DFT results

Task: estimate the DFT-PBEsol result for the Nb-Ru compound Nb3Ru (C2/m).
Answer: density of states within about 0.4 eV of the Fermi level 0.640 states/eV per atom

Q: What does DFT-r2SCAN give for LaYCoCu (Amm2)?
A: The shear modulus is 20.7 GPa, the Young's modulus is 55.0 GPa, the Poisson ratio is 0.33, the density is 6.44 g/cm³, the hydrostatic bulk modulus is 53.6 GPa and the universal anisotropy index is 0.14.

Q: What does DD-RSH-CAM give for H_i in zinc palladium fluoride (ZnPdF6) (R-3)?
A: The transition level above valence band (+1/-1) is 4.32 eV and the transition level below conduction band (+1/-1) is 2.40 eV.

Q: What does DFT-PBEsol give for C3 Hf4 O1 (Cmmm)?
A: The density of states within about 0.2 eV of the Fermi level is 0.218 states/eV per atom, the shear modulus (Hill average) is 177.1 GPa, the Young's modulus (Hill average) is 427.8 GPa, the Poisson's ratio (Hill average) is 0.208, the longitudinal speed of sound in a polycrystal is 6.040 km/s and the transverse speed of sound in a polycrystal is 3.667 km/s.

Task: estimate the DFT-HSE06 result for the Y-Zr-Cu compound YZrCu (P4/nmm).
Answer: theoretical band gap 0.0 eV

Task: estimate the r2SCAN+rVV10 result for Br2 Cl2 K6 S1 (C2/m).
Answer: field gradient Vzz (S) 2.08 ×10²¹ V/m², field gradient's asymmetry (S) 0.46, quadrupole coupling size (S) 3.49 MHz, highest NQR line (S) 1.80 MHz, field gradient Vzz (Br) -1.19 ×10²¹ V/m² and field gradient's asymmetry (Br) 0.79

Q: What does PBEsol+SOC give for diplatinum silicide (I4/mmm)?
A: The plasma energy is 6.7 eV, the root mean square Fermi speed is 0.99 ×10⁶ m/s, the coupling weighted logarithmic mean phonon energy is 12 meV, the coupling weighted root mean square phonon energy is 20 meV, the lambda times mean square phonon energy is 110 meV² and the phonon energy below which half of lambda lies is 9.8 meV.

Task: estimate the r2SCAN+rVV10 result for S7 Sb2 Zr2 (Imm2).
Answer: gap slope with pressure 35.8 meV/GPa, theoretical gap slope with log volume -0.24 eV, theoretical least direct gap slope with log volume 0.36 eV and hydrostatic bulk modulus 6.6 GPa

Task: estimate the r2SCAN+rVV10 shifted to the HSE06 gap result for In1 S1 Sb1 (Cm).
Answer: theoretical onset above band gap 0.36 eV, onset of direct absorption at 10 per μm 2.15 eV, direct absorption at 589 nm 8.3 per μm and efficiency of an ideal solar cell 0.5 μm thick by direct absorption 23.7 %

Q: What does DFT-HSE06 give for Cs2 Cu1 Si1 Te4 Tl1 (P212121)?
A: The net magnetic moment is 0.0 μB per atom.

Q: What does r2SCAN+SOC give for silver zinc indium sulfide (Ag2ZnIn2S5) (Cm) (remark: The undoped crystal's own electrons and holes change the coefficient by 10 μV/K or more up to 10¹⁸ per cm³ at 600 K and up to 10¹⁹ at 900 K, and the second set's often at heavier doping and lower temperature too. Those values, of which some even have their sign reversed, hang on the gap, and on giving electrons and holes the same relaxation time. r2SCAN usually makes a gap too narrow. HSE06 gives these bands a gap of 1.25 eV)?
A: The undoped conductivity over relaxation time (best conducting, 600 K) is 0.019 ×10¹⁸ per Ω m s, the undoped conductivity over relaxation time (best conducting, 900 K) is 0.22 ×10¹⁸ per Ω m s, the undoped conductivity over relaxation time (second, 600 K) is 0.013 ×10¹⁸ per Ω m s, the undoped conductivity over relaxation time (second, 900 K) is 0.14 ×10¹⁸ per Ω m s, the undoped conductivity over relaxation time (third, 600 K) is 0.012 ×10¹⁸ per Ω m s and the undoped conductivity over relaxation time (third, 900 K) is 0.13 ×10¹⁸ per Ω m s.

Task: estimate the r2SCAN+D3(BJ) result for the Ta-Pt compound Ta5Pt (C2/m).
Answer: volume 17 Å³ per atom